LuTi₇N₈ in Fm3̄m was studied in r²SCAN, where its volume of the conventional unit cell (64 atoms) equals 633.6 Å³. LiTe in Imm2 was studied in r²SCAN+rVV10, where its unit-cell volume equals 102.8 Å³, its number of atoms in the cell equals 4 and its volume per atom equals 25.71 Å³. Hf₄TaNbSe₆Te₆ in P1 was studied in r²SCAN+rVV10, where its volume of the conventional unit cell (18 atoms) equals 487.6 Å³ and its volume per atom equals 27.09 Å³. Ba₁₃Au₂ in P1̄ was studied in r²SCAN, where its cell volume V (Z = 1) equals 918.8 Å³. InGaSeS₂ in Cmc2₁ was studied in HSE06+D3, where its cell volume equals 449.2 Å³ and its number of formula units Z equals 4. GaAlO₃ in R32 was studied in GGA-PBE, where its cell volume V (hexagonal axes, 30 atoms) equals 282.1 Å³. Within SCAN, BeZnSeTe in Pmm2 is found to have a volume of the conventional unit cell (Z = 1) of 89.42 Å³ and a volume per atom of 22.35 Å³. Within GGA-PBE, TlCl in Pm3̄m is found to have a volume of the unit cell of 59.30 Å³, a number of formula units Z of 1 and a volume per atom of 29.65 Å³.